Computed values

Task: estimate the r2SCAN result for the (110) facet of cadmium tellurate in Pbcn, orthorhombic.
Answer: surface ionization energy 7.48 eV

Q: What does r2SCAN give for the (010) facet of Mn2SrF6 in C2/m, monoclinic (6.1-Å-thick slab) (remark: not the ground state)?
A: The surface ionization energy is 4.58 eV.

Task: estimate the r2SCAN result for the (010) facet of BaO3 in Aea2, orthorhombic.
Answer: surface ionization energy 4.65 eV

Task: estimate the HSE06 result for the (100) facet of Mn4NiO8 in C2/m, monoclinic (O termination above NiMn2O2, from the bulk band edges).
Answer: surface ionization energy 6.54 eV

Q: What does r2SCAN+rVV10 give for the (001) facet of C2H4LiO5P in P21/c, monoclinic (H termination above H (out of HO), O (out of HO), H, C, a half-occupied layer of O, P, a half-occupied layer of O, C, H (out of HO), O (out of HO), LiO and H, from the bulk band edges)?
A: The surface ionization energy is 7.06 eV.

Q: What does r2SCAN give for the (20-1) facet of La3ONSe2 in C2/m, monoclinic (O termination above La, from the bulk band edges)?
A: The surface ionization energy is 4.53 eV.

Q: What does HSE06 give for the (010) surface of Ba4FeTaO8 in Cmmm (ending in Ba2O2 over FeTaO4, from the bulk band edges)?
A: The surface ionization energy is 3.80 eV.

Task: estimate the HSE06 result for the (100) facet of Ta2Sm2O7Cl2 in C2/m, monoclinic (Cl (out of OCl) termination above Sm, O (out of OCl) and O, from the bulk band edges) (remark: 4f levels left out).
Answer: surface ionization energy 8.77 eV

Q: What does r2SCAN give for the (121) facet of Sn2CdBeP4 in I-4, tetragonal (a half-occupied layer of P termination above Sn, from the bulk band edges)?
A: The surface ionization energy is 5.28 eV.

Q: What does HSE06 give for the (101) surface of ZnHfN2 in I41/amd (ending in ZnN over HfN, from the bulk band edges)?
A: The surface ionization energy is 5.13 eV.

Task: estimate the r2SCAN+U result for the (010) surface of Rb2Mn(SO4)2·6H2O in P21/c (ending in O over H, from the bulk band edges).
Answer: surface ionization energy 5.53 eV

Q: What does r2SCAN+rVV10 give for the (101) facet of mixed-valence perovskite AuCsI3 (a half-occupied layer of Au termination above I, from the bulk band edges)?
A: The surface ionization energy is 5.73 eV.

Q: What does r2SCAN give for the (01-12) surface of In2(CN2)3 in R-3c?
A: The surface ionization energy is 6.64 eV.

Task: estimate the HSE06 result for the (001) facet of inverse spinel zinc orthostannate in Imma, orthorhombic (Sn2O4 termination above Zn, from the bulk band edges).
Answer: surface ionization energy 6.64 eV
When Zn2SnO4 (Fd-3m) is measured, the surface ionisation energy is 7.94 eV.

Q: What does r2SCAN+rVV10 give for the (111) surface of Cs2IrCl6 in Fm-3m (ending in Cs over 3 Cl, from the bulk band edges)?
A: The surface ionization energy is 5.83 eV.

Task: estimate the r2SCAN result for the (100) facet of Ti2CaSrO6 in I-42m, tetragonal (10.8-Å-thick slab).
Answer: surface ionization energy 6.52 eV

Task: estimate the r2SCAN+D3(BJ) result for a 2D sheet of Sn2HfSe6 in P-31m, trigonal (number of layers: 1).
Answer: surface ionization energy 6.43 eV

Q: What does HSE06 give for the (10-11) facet of GdNaSe2 in R-3m, rhombohedral (a half-occupied layer of Na termination above Se, from the bulk band edges)?
A: The surface ionization energy is 5.45 eV.

Q: What does r2SCAN give for the (10-11) facet of fluoborite (Mg3BO3F3)?
A: The surface ionization energy is 6.81 eV.

Task: estimate the r2SCAN+rVV10 result for the (10-1) facet of Sr2GeTe2S2 in P21/m, monoclinic.
Answer: surface ionization energy 4.30 eV

Task: estimate the HSE06 result for the (10-10) surface of BaMg2FeH8 in P-3m1 (ending in MgH2 over 2 H, from the bulk band edges).
Answer: surface ionization energy 5.29 eV

Q: What does r2SCAN+U give for the (001) surface of NaMn2FeO6 in C2/m?
A: The surface ionization energy is 4.50 eV.

Q: What does HSE06 give for the (121) surface of YScO3 in Pnma (ending in O over 2 O, O and O, from the bulk band edges)?
A: The surface ionization energy is 7.42 eV.

Task: estimate the r2SCAN+rVV10 result for the (001) facet of Al2MgTe4 in I-4, tetragonal (a half-occupied layer of Al termination above 2 Te, from the bulk band edges).
Answer: surface ionization energy 6.66 eV